According to r2SCAN with HSE06 band edges, K5Y2Si4O13F [P21/m] (remark: only lower bounds) has an E_C − E_F at the n-type dopability limit of 1.72 eV. According to HISS, Mg4Mn4Si3Ge [I4mm, No. 107] (+1.5% [110] uniaxial strain, lateral dimensions fixed) (remark: not the ground state) has a calculated band gap of 0.00 eV. At the DFT-r2SCAN level, RbY(SeO3)Cl2 [P-1, No. 2] shows a high-frequency edge of the phonon DOS of 862 cm-1. At the DFT-r2SCAN level, BaLaSb [I4/mmm] (remark: the magnetic order is undecided) shows a largest site-resolved magnetic moment of 0.37 μ_B, a magnetisation μ_0M of 0.08 T, a magnitude of the spin polarisation P at the Fermi energy of 42 % and an E(lowest non-FM order) − E(FM) of 1 meV per magnetic atom. At the DFT-HSE06 level, GaTa4Te4S4 [F-43m, No. 216] shows a max abs(m) in Ta atomic spheres of 0.15 μ_B. According to DFT-r2SCAN, lead diselenide (PbSe2) [Pa-3, No. 205] (remark: without LO-TO splitting) has a highest optical phonon frequency at Γ of 270 cm-1. At the r2SCAN+U+rVV10 level, MnH2F6 [C2/c, No. 15] shows an average volume per atom of 10.6 A^3/atom. At the DFT-r2SCAN level, a LiMg6Ni(101) slab [I4/mmm, No. 139] (spin-unpolarized) shows a work function of 3.18 eV. At the DFT-PBEsol level, half-Heusler ZrCoAs (biaxial ε_∥ = +1.2%, (001) plane) shows a min. optical phonon freq. at Γ (imag. as negative) of 210.6 cm-1, a Tr(κ_L)/3 at 300 K of 19.70 W/m-K, a lattice thermal conductivity perpendicular to the c axis at 300 K of 19.43 W/m-K, a c-axis lattice thermal conductivity at 300 K of 20.24 W/m-K and a lattice thermal conductivity (κ_xx + κ_yy + κ_zz)/3 at 300 K with one isotope per element of 20.31 W/m-K. According to DFT-r2SCAN, FeCo14Ga [Cmmm, No. 65] has a calculated band gap of 0.00 eV. At the r2SCAN+U+rVV10 and HSE06 level, Al2TiBr8 [C2/c, No. 15] shows a wavenumber of the highest-lying longitudinal polar phonon of 459 cm-1. According to DFT-r2SCAN, Ca2AgAu6 [P-3m1, No. 164] has an average volume per atom of 20.8 A^3/atom. At the RPA+ on HSE06's orbitals level, interstitial C (C_i) diffusion in zinc-blende boron arsenide (charge state -2) (remark: In earlier runs, with structures that HSE06 relaxed itself, its barrier was 1.44 eV, so r2SCAN's may not suit this or the later methods; HSE06's own value at that k-point differs by 0.49 eV from that with the cell's usual sampling, so the defect's levels disperse or its state differs; The program warned of gap_may_close; this method missed its lab check) shows an energy barrier E_mig for migration at least along [0 0 1] of 1.47 eV. At the r2SCAN+SOC level, TaNb3C4 [Pm-3m, No. 221] shows an average volume per atom of 11.2 A^3/atom. According to DFT-r2SCAN, HP-KB3O5 [C2/c] has a 3p-projected electron count per K site in the occupied bands of 6.0, a band center ε_3p − E_VBM of occupied K states of -11.43 eV, a 2p-projected electron count per B site in the occupied bands of 1.1, a band center ε_2p − E_VBM of occupied B states of -5.30 eV, a 2p-projected electron count per O site in the occupied bands of 4.9 and a band center ε_2p − E_VBM of occupied O states of -3.18 eV. At the DFT-r2SCAN level, Nb3SiC [Cmcm, No. 63] shows an optical absorption per unit volume of a small spherical particle in water between 400 and 700 nm of 13 μm²/μm³ and an optical absorption per unit volume of a small spherical particle in water between 700 and 1350 nm of 4.3 μm²/μm³. At the PET-OMat-S (machine-learned potential) level, Na2InGaH4 [Amm2, No. 38] (uniaxial [001] strain of +0.8%) shows a strain energy per atom of 0.104 meV per atom and a longitudinal stress in uniaxial tension (+) or compression (−) of 0.242 GPa. According to DFT-r2SCAN, Mg7In6 [R-3m, No. 166] has a number of electrons per f.u. not assigned to any atom of 2.52. At the DFT-r2SCAN level, a V5Ge3(100) slab [I4/mcm, No. 140] (top layer V, then Ge) shows a surface relaxation Δz of the outer V atoms (relative to the slab center, outward positive) of -0.30 angstrom. At the DFT-PBEsol level, Ga4NP2As [Pmm2, No. 25] shows a min. optical phonon freq. at Γ (imag. as negative) of 71.01 cm-1. At the DFT-r2SCAN level, Y2PdGa [P21/m, No. 11] shows a shear modulus μ of 24.5 GPa, a modulus of elasticity in tension of 66.1 GPa, a Poisson ratio (ν) of 0.35, a density ρ of 6.37 g/cm^3, an inverse volume compressibility of 71.1 GPa and an elastic anisotropy index Aᵁ of 2.6. At the r2SCAN+rVV10 level, FeSbSe [P21/c, No. 14] shows a B_0 of 123 GPa. At the r2SCAN+U level, Cs3TiMo2(SO4)6 [P-1, No. 2] (remark: the magnetic order is undecided) shows a total magnetic moment per atom of 0.19 μ_B/atom. At the r2SCAN+rVV10 level, a HfN(100) contact to 1L α-In2Se3 (octahedral In down) (remark: the sheet didn't stay whole) shows an unrelaxed W_sep of 2.648 J/m2, an interface distance d of 2.652 angstrom, a contact work function of 2.295 eV and a ΔE_vac on adding the sheet of 1.640 eV.